{"compound": "CrI6LiRb2", "space_group": "P-3m1", "system": "(10-10) slab, 6.8 Å slab", "method": "r2SCAN+rVV10", "remark": "doubtful: it includes the strain energy of another functional's geometry", "surface energy per unit area [J/m^2]": 0.14}
{"compound": "cavoite (CaO7V3)", "system": "(201) slab, O (out of VO) termination above O, CaO2, CaVO2, V (out of VO) and 2 O", "method": "r2SCAN+U", "surface energy per unit area [J/m^2]": 0.78}
{"compound": "Al5As2Sb3", "space_group": "Cm", "system": "(010) slab, 6.3 Å slab", "method": "HSE12s", "remark": "doubtful: it includes the strain energy of another functional's geometry", "surface energy per unit area [J/m^2]": 0.73}
{"compound": "Ti6Ni2N", "space_group": "C2/m", "system": "(100) surface, 20.1 Å film", "method": "DFT-r2SCAN", "surface energy per unit area [J/m^2]": 2.58}